Calculated properties

Within r²SCAN, Ca1 Li3 Mn1 N3 [R-3] is found to have an elastic constant (C11) of 208 GPa, an elastic constant (C12) of 52.1 GPa, an elastic constant (C13) of 41.1 GPa, an elastic constant (C33) of 164 GPa, an elastic constant (C44) of 66.6 GPa and an elastic constant (C14) of 3.5 GPa.
CdAsP [I212121] was studied in r²SCAN, where its elastic constant (C11) equals 101 GPa, its elastic constant (C12) equals 31.1 GPa, its elastic constant (C13) equals 39.6 GPa, its elastic constant (C22) equals 52.6 GPa, its elastic constant (C23) equals 41.1 GPa and its elastic constant (C33) equals 64.2 GPa.
Fe1 Ge2 O4 [Imma] was studied in r2SCAN+U, where its elastic constant (C11) equals 160 GPa, its elastic constant (C12) equals 79.5 GPa, its elastic constant (C13) equals 122 GPa, its elastic constant (C22) equals 252 GPa, its elastic constant (C23) equals 117 GPa and its elastic constant (C33) equals 259 GPa.
Within r²SCAN, durangite (NaAl(AsO4)F) is found to have an elastic constant (C11) of 161 GPa, an elastic constant (C12) of 63.2 GPa, an elastic constant (C13) of 57.1 GPa, an elastic constant (C22) of 259 GPa, an elastic constant (C23) of 61.6 GPa and an elastic constant (C33) of 195 GPa.
Ga1 La1 Mg2 Sn1 [I4mm] was studied in r²SCAN, where its elastic constant (C11) equals 96.4 GPa, its elastic constant (C12) equals 37.3 GPa, its elastic constant (C13) equals 37.1 GPa, its elastic constant (C33) equals 89.6 GPa, its elastic constant (C44) equals 26.1 GPa and its elastic constant (C66) equals 39.2 GPa.
Au1 F8 Pd2 [C2/m] was studied in r²SCAN, where its elastic constant (C11) equals 50.5 GPa, its elastic constant (C12) equals 22.3 GPa, its elastic constant (C13) equals 19.2 GPa, its elastic constant (C22) equals 122 GPa, its elastic constant (C23) equals 26.3 GPa and its elastic constant (C33) equals 110 GPa.
Within r²SCAN, Ca2 In1 Pt2 [Immm] is found to have an elastic constant (C11) of 159 GPa, an elastic constant (C12) of 83.4 GPa, an elastic constant (C13) of 56.5 GPa, an elastic constant (C22) of 169 GPa, an elastic constant (C23) of 38.9 GPa and an elastic constant (C33) of 101 GPa.
Within r2SCAN+U, Co1 Ge1 O6 Rh2 [R3] is found to have an elastic constant (C15) of 1.9 GPa.
K2B2S7 [C2/c] was studied in r²SCAN, where its elastic constant (C11) equals 40.0 GPa, its elastic constant (C12) equals 12.6 GPa, its elastic constant (C13) equals 19.0 GPa, its elastic constant (C22) equals 26.8 GPa, its elastic constant (C23) equals 13.3 GPa and its elastic constant (C33) equals 50.8 GPa.
B1 Fe1 W1 [Pnma] was studied in r²SCAN, where its elastic constant (C44) equals 221 GPa, its elastic constant (C55) equals 167 GPa and its elastic constant (C66) equals 253 GPa.
Within r2SCAN+U, H2 Mn3 O16 P4 Pb2 [P2_1/c] is found to have an elastic constant (C44) of 38.4 GPa, an elastic constant (C55) of 42.4 GPa, an elastic constant (C66) of 25.5 GPa, an elastic constant (C15) of -5.6 GPa, an elastic constant (C25) of -17.4 GPa and an elastic constant (C35) of 10.1 GPa.
Within r2SCAN+rVV10, CsRbSnS3 [C2/m] is found to have an elastic constant (C44) of 2.6 GPa, an elastic constant (C55) of 12.1 GPa, an elastic constant (C66) of 3.7 GPa, an elastic constant (C15) of 5.7 GPa, an elastic constant (C25) of -0.4 GPa and an elastic constant (C35) of -3.0 GPa.
Within r²SCAN, CdZn(SCN)4 [I-4] is found to have an elastic constant (C11) of 29.1 GPa, an elastic constant (C12) of 6.8 GPa, an elastic constant (C13) of 7.0 GPa, an elastic constant (C33) of 5.8 GPa, an elastic constant (C44) of 5.1 GPa and an elastic constant (C66) of 2.8 GPa.
Within r²SCAN, SrB2TeO6 [R-3] is found to have an elastic constant (C15) of -12.4 GPa.
In1 Pd2 Pu2 [P4/mbm] was studied in r²SCAN, where its elastic constant (C11) equals 116 GPa, its elastic constant (C12) equals 63.3 GPa, its elastic constant (C13) equals 71.5 GPa, its elastic constant (C33) equals 112 GPa, its elastic constant (C44) equals 41.3 GPa and its elastic constant (C66) equals 35.6 GPa.
Y6BiP3S2 [C2/m] was studied in r²SCAN, where its elastic constant (C46) equals -7.2 GPa.